Calculated properties

With r2SCAN, we obtain for NbCuGe (P4/nmm) a V/N of 15 Å3/atom.
With r2SCAN+rVV10, we obtain for monoclinic Bi₄Te₃Se₃ (Cm, #8) an elastic modulus c44 of 30.4 GPa, an elastic modulus c55 of 18.7 GPa, an elastic modulus c66 of 15.1 GPa, an elastic modulus c15 of -2.3 GPa, an elastic modulus c25 of 8.3 GPa and an elastic modulus c35 of -11.0 GPa.
Calculations on tetragonal Ba₂TmO₃Cl (P4/nmm, #129) with r2SCAN yield an ab-plane effective electron mass of 0.53 m₀ and an electron effective mass along [001] of 2.6 m₀.
With r2SCAN+rVV10, we obtain for orthorhombic GdZnInSe₃ (Cmcm, #63) an average partial charge on gadolinium by Bader partitioning of 1.83 e, an average partial charge on zinc by Bader partitioning of 0.69 e, an average partial charge on indium by Bader partitioning of 0.68 e and an average partial charge on selenium by Bader partitioning of -1.07 e.
With r2SCAN+U+rVV10 shifted to the HSE06 gap, we obtain for trigonal TlSrCrCl₆ (P3̄1c, #163) an E_onset (direct absorption, α = 1/μm) of 3.22 eV, a calculated optical absorption onset relative to Eg of 0.14 eV, an E_onset (direct absorption, α = 10/μm) of 3.45 eV, an α_dir(589 nm) of 0.00 per μm and an ideal solar cell efficiency for a 0.5 μm thick absorber with direct absorption only of 2.7 %.
Calculations on Fm-3m ZrO2(111) on R-3m SnSb2Te4(0001) with r2SCAN+rVV10 yield a work per unit area to separate the interface into two free surfaces of 0.401 J m⁻², a minimum distance across the interface d_min of 2.90 angstrom and an interface dipole barrier of 0.259 eV.
With DSH, we obtain for triclinic CaB₂SiS₆ (P1, #1) a calculated direct gap Eg,dir of 4.389 eV.
With r2SCAN+U, we obtain for Ca(VO)2(PO4)2 (Fdd2) (at 300 K) a phonon thermal conductivity (κph) of 3.6 W/(m K), an isotopically pure lattice thermal conductivity of 3.6 W/(m K), a κ_lat (grain size 100 nm) of 2.8 W/(m K), a lattice thermal diffusivity αL of 1.5 mm²/s, an isochoric heat capacity Cv of 2.48 MJ/(m³ K) and a heat-capacity-weighted anharmonic phonon linewidth as a percentage of frequency of 2.3.
With r2SCAN, we obtain for AgMgAsO4 (I-4) (at 300 K) a lattice thermal conductivity along the a axis of 2.0 W/(m K), a lattice thermal conductivity κl in the b direction of 2.0 W/(m K) and a lattice thermal conductivity along the c axis of 1.8 W/(m K).
With r2SCAN+rVV10, we obtain for hexagonal FrNpSe₂ (P6₃/mmc, #194) an electron band mass of 0.54 m₀.
Calculations on Zn2P (Fm-3m) with LDA yield a wavenumber of the lowest-lying optical phonon at the Brillouin zone centre (negative if imaginary) of 125.4 cm-1.
With WC, we obtain for a neutral interstitial Cu atom (Cuᵢ) in trigonal BaPtBiO₆ (P312, #149) (27-atom cell, chemical potentials of the pure elements) (remark: doubtful: it includes the strain energy of another functional's geometry) an E_f of -1.8 eV.
With r2SCAN+rVV10 with HSE06 band edges, we obtain for S vacancy in RhSF (P3m1) (remark: further charges may be stable) a FWHM at room temperature of the luminescence from hole capture by a centre of charge -1 of 0.30 eV.
With HSE06+D3, we obtain for Br2ICl (C2/m) (+1.5% biaxial strain in the (001) plane) a calculated band-gap energy of 2.3 eV.
With r2SCAN+U, we obtain for Sr2MnTeO6 (P21/c) an O 2p electron count per atom (filled states) of 5.2 and a centre of gravity of the occupied O 2p states with respect to the top of the valence band of -3.53 eV.
With HSE06, we obtain for tetragonal SrCaSe₂ (P4/mmm, #123) a calculated minimum direct band gap of 3.02 eV, a calculated band-gap energy (incl. SOC) of 2.87 eV and a calculated lowest direct energy gap with spin–orbit effects of 2.87 eV.